crystal, symmetry, method, energy separation between the two highest valence bands [eV]
Ga2Te2S, "Cc, no. 9", r2SCAN+rVV10, 0.51
C18H14O2, P-1, r2SCAN+rVV10, 0.38
NdTa3O9, "P2_1/m, no. 11", DFT-r2SCAN, 0.00
C2H6OS, "P2_1/c, no. 14", r2SCAN+rVV10, 0.00